Computed values

Task: estimate the r2SCAN meta-GGA result for MnAg7 in Fm-3m.
Answer: magnetic moment 0.00 μB/formula unit

Q: What does DFT (PBE) give for MgCuO2 in Amm2, no. 38?
A: The magnetic moment is 0.24 μB/formula unit.

Q: What does r2SCAN+rVV10 give for tetragonal YbYAs in I4/mmm, #139?
A: The magnetic moment is 0.00 μB/formula unit.

Q: What does r2SCAN meta-GGA give for Ba2InO3Cl in P4/nmm?
A: The magnetic moment is 0.00 μB/formula unit.

Q: What does r2SCAN meta-GGA give for Ta2Ni8Cu2Zn5Al3 in R-3m?
A: The magnetic moment is 0.00 μB/formula unit.

Task: estimate the WC result for cubic RuCoAg$_2$ in Fm-3m, #225 (remark: another spin order may be lower).
Answer: magnetic moment 3.36 μB/formula unit

Task: estimate the r2SCAN meta-GGA result for orthorhombic Tl$_2$SbF$_5$ in Cmcm, #63.
Answer: magnetic moment 0.00 μB/formula unit

Task: estimate the r2SCAN+rVV10 result for monoclinic RbAgPuSe$_2$S in P2$_1$/m, #11.
Answer: magnetic moment 0.00 μB/formula unit

Task: estimate the HSEsol result for orthorhombic BiTiNbO$_6$ in Pna2$_1$, #33.
Answer: magnetic moment 0.00 μB/formula unit

Task: estimate the r2SCAN+U result for monoclinic Mn$_3$FeNb$_8$O$_{24}$ in P2, #3.
Answer: magnetic moment 1.00 μB/formula unit

Q: What does HSEsol give for cubic RbTlBr$_3$ in Fm-3m, #225?
A: The magnetic moment is 0.00 μB/formula unit.

Q: What does vdW-DF-C09 give for CrPt5 in Pm?
A: The magnetic moment is 0.00 μB/formula unit.